Zr₅RuN₃ (P4/mmm) by r²SCAN → net moment 0.00 μB/formula unit
YTaN₂ (P6₃/mmc) by r²SCAN → net moment 0.00 μB/formula unit
monoclinic GeP (C2/m) by r²SCAN → net moment 0.00 μB/formula unit
CsTlSiO₄ (Cc) by PBE → net moment 0.00 μB/formula unit
TiFeAl₂ (F4̄3m) by r²SCAN → net moment 0.00 μB/formula unit
Ca5(AsO4)3(OH) (P63) by r²SCAN → net moment 0.00 μB/formula unit
gamma-Ni₃₁Si₁₂ by PBE+D3 → net moment 0.00 μB/formula unit
Hf3NiAu2Al2Sn (Imm2) by PBEsol → net moment 0.00 μB/formula unit